Simulation summary

- rhombohedral AgAsF6 (R-3), electron carriers: HSE06+SOC Seebeck coefficient at 600 K (doping 1e+18 per cm³) -522 μV/K, Seebeck coefficient at 600 K (doping 1e+19 per cm³) -326 μV/K, Seebeck coefficient at 600 K (doping 1e+20 per cm³) -146 μV/K
- tetragonal calcium yttrium aluminum oxide CaYAlO4 (I4mm): DFT-r2SCAN (remark: signs depend on the cell's orientation) electrons' part of the Pockels coefficient (r33) -0.68 pm/V, electrons' part of the Pockels coefficient (r13) 0.38 pm/V, electrons' part of the Pockels coefficient (r51) 0.37 pm/V
- orthorhombic intermetallic FeNi14Zn (Amm2): DFT-r2SCAN magnetisation 0.85 T, spin polarisation at Fermi level -70 %
- tetragonal Al3As2Sb (I-4m2): DFT-HSE06 (remark: without LO-TO splitting) highest zone-center phonon frequency 378 cm-1
- orthorhombic intermetallic Sc6MgNi2 (Immm): DFT-r2SCAN reflectance (450 nm) 50 %, reflectance (550 nm) 51 %, reflectance (633 nm) 54 %, reflectance (650 nm) 54 %
- Sc3Hf3FeBi2 (P-62m): DFT-r2SCAN log moment slope with log volume 0.80, hydrostatic bulk modulus 80.0 GPa
- LiFe4CrO8 (C2/m): DFT-HSE06 calculated band gap 2.6 eV
- Heusler Pd2HfAl (Fm-3m): DFT-r2SCAN strongest Raman line 74 cm-1
- chalcopyrite AgInTe2(001)/cubic CsF(100) interface: r2SCAN+rVV10 with HSE06 band edges valence offset (film less substrate) 1.73 eV, conduction offset (film less substrate) -4.82 eV
- BeInAlSe4 (I-4): DFT-PBEsol bulk modulus 43 GPa
- triclinic C17H17ClN2O3 (P-1), Cl monovacancy (V_Cl): DD-RSH-CAM (remark: further charges may be stable) transition level above valence band (0/-1) 3.50 eV, transition level below conduction band (0/-1) 1.76 eV
- Ca6Zn16N (Im-3m): DFT-r2SCAN field gradient Vzz (Ca) -3.90 ×10²¹ V/m², field gradient's asymmetry (Ca) 0.00, quadrupole coupling size (Ca) 3.85 MHz, highest NQR line (Ca) 0.824 MHz, field gradient Vzz (N) 0.00 ×10²¹ V/m²
- trigonal zinc hafnium nitride ZnHfN2 (P3m1): strained cells' stresses (r2SCAN) longitudinal modulus, as AMSET was given it 325 GPa
- tetragonal MgSiAs2(110)/tetragonal ZnGeAs2(110) interface, coincidence cell 2: r2SCAN+rVV10 (remark: this method missed its lab check) valence offset (film less substrate) -0.64 eV, conduction offset (film less substrate) 0.21 eV
- hexagonal GdFeO3 (P63cm): r2SCAN+U density 6.71 g/cm³, energy above competing phases 53 meV/atom; vs observed: GdFeO3 (perovskite, Pnma): density = 7.531 g/cm³ (from unit-cell volume)
- cubic radium chromium niobium oxide Ra2CrNbO6 (Fm-3m): r2SCAN+U Curie Weiss temperature -111 K
- InAl3N4 (Cm), Al on In's site, in equilibrium with the phases into which the crystal would decompose: r2SCAN with HSE06 band edges (remark: Its formation energy is below zero at every Fermi level, so either the crystal takes up this defect in bulk, or a competing phase that would limit it isn't listed) formation energy with Fermi level in mid gap -0.70 eV
- tetragonal intermetallic Ba5Mg4Zn (P4/mmm): DFT-r2SCAN mean Bader charge (Ba) 0.93 e, mean Bader charge (Mg) -0.86 e, mean Bader charge (Zn) -1.17 e
- tetragonal calcium cobalt nickel arsenide CaCoNiAs2 (I-4m2): DFT-r2SCAN site moments (Co) 1.35 μB, site moments (Ni) 0.35 μB
- hexagonal intermetallic Hf3Cu4Ga2 (P-62m): DFT-r2SCAN volume 16 Å³/atom
- orthorhombic intermetallic CaAl3 (Cmcm), (010) facet: DFT-r2SCAN surface energy 0.8 J/m2
- T′-phase Nd2CuO4, (101) facet, outermost layer CuO, subsurface O: DFT-r2SCAN work function 5.5 eV
- FrYbCuS3 (Cmcm): r2SCAN+rVV10 states at the Fermi level per eV per atom of its element (Yb 5d) 0.051, states at the Fermi level per eV per atom of its element (Yb 4f) 0.72, states at the Fermi level per eV per atom of its element (Cu 3d) 0.55, states at the Fermi level per eV per atom of its element (S 3p) 0.53
- trigonal strontium platinum tungsten oxide SrPtWO6 (P312), temp. 300 K: DFT-r2SCAN median free path (heat carriers) 23 nm, median speed (heat carriers) 2.2 km/s, median lifetime (heat carriers) 9.2 ps
- hexagonal Li2Ba2SbAs (P-6m2), As on the Sb site (As_Sb), at the allowed chemical potentials that minimize its formation energy: r2SCAN+rVV10 with HSE06 band edges (remark: Its formation energy is below zero at every Fermi level, so either the crystal takes up this defect in bulk, or a competing phase that would limit it isn't listed) formation energy with Fermi level in mid gap -0.24 eV
- Sc4ZrIn2 (P-1): DFT-r2SCAN mean Bader basin volume (Sc) 16.1 Å³, mean Bader basin volume (Zr) 26.4 Å³, mean Bader basin volume (In) 36.3 Å³
- La8SnGe5 (I-4): DFT-HSE06 calculated band gap with spin-orbit coupling 0.00 eV
- rhombohedral strontium calcium fluoride SrCaF2 (R-3m): OFR2 (remark: doubtful: the average over energy may be far from the value at the Fermi level itself, and can even change the other way) density of states within about 0.4 eV of the Fermi level 0.311 states/eV per atom
- monoclinic scandium oxide Sc2O3 (C2/m): DFT-PBEsol lattice constant a 11.81 Å, lattice constant b 3.143 Å, lattice constant c 6.730 Å, density 3.841 g/cm³, mean distance to the nearest neighbour 2.028 Å, β of the conventional cell 107.4 °; vs observed: Sc2O3 (Ia-3): density = 3.864 g/cm³ (powder, given as specific gravity)
- monoclinic yttrium scandium indium nitride Y3Sc2In3N8 (C2/m), neutral In monovacancy (V_In) (site 1 of 2), vs. pure elements, 32 atoms/cell: DFT-PBEsol (remark: doubtful) formation energy 5.2 eV
- CsNaZn2P2 (P-3m1): evGW@r2SCAN calculated band gap 1.6 eV
- amorphous Al76Si24 oxynitride with 37% N: r2SCAN+rVV10 (remark: a learned potential made the glass) harmonic heat capacity (100 K) 0.203 J/(g K), harmonic heat capacity (150 K) 0.372 J/(g K), harmonic heat capacity (200 K) 0.525 J/(g K), harmonic heat capacity (250 K) 0.653 J/(g K), harmonic heat capacity (300 K) 0.758 J/(g K), harmonic heat capacity (400 K) 0.905 J/(g K)